First-principles data

## ordered Mg0.4Zn0.6S0.2Te0.8 in #160, (11-20)-oriented surface, 6.4 Å thick
r2SCAN results
valence band maximum below the vacuum level: 5.58 eV

## LaPtPdGa2 in #129
PET-OMat-S (machine-learned potential) results
lowest optical phonon frequency at Γ (imaginary shown as negative): 50.71 cm-1

## Na3LaY2Se6 in C2/m
r2SCAN+rVV10 results
zz component of the La electric-field-gradient tensor in its principal axis system: 3.73 ×10²¹ V/m²
electric field gradient asymmetry η at the lanthanum nucleus: 0.12
magnitude of CQ(La): 18.6 MHz
highest pure quadrupole resonance frequency of lanthanum: 3.97 MHz
zz component of the Y electric-field-gradient tensor in its principal axis system: 0.67 ×10²¹ V/m²
electric field gradient asymmetry η at the yttrium nucleus: 0.22

## CaCr2As2 in #139
r2SCAN results
magnetic moment: 0.00 μB/atom